Calculated properties

| crystal | symmetry | theory | result |
|---|---|---|---|
| HfSi4C5 | #119 | DFT (PBE) | cell volume V (20 atoms) 230.2 Å³ |
| CoRu7 | #225 | SOGGA | unit cell volume 412.3 Å³; number of formula units Z 4 |
| La4AgAl | #123 | DFT (PBEsol) | volume of the conventional unit cell (Z = 1) 170.1 Å³ |
| CdBiO2Cl | #63 | r2SCAN+rVV10 | unit cell volume (Z = 4) 354.0 Å³ |